Computed values

Ba3Cl2O5W (space group Imm2); r2SCAN; magnetic moment per formula unit 0.00 μB
BiCsRa (space group P4/nmm); r2SCAN+rVV10; magnetic moment per formula unit 0.00 μB